First-principles data

| crystal | symmetry | theory | real dielectric function ε<sub>1</sub>(633 nm) | optical dielectric constant (imaginary part, 633 nm) |
|---|---|---|---|---|
| MgAg<sub>4</sub> | Immm, no. 71 | r2SCAN | -17 | 3.7 |